Computed values

## Be4TeS3 [Pm]
rVV10 results
V/N: 18.2 Å^3/atom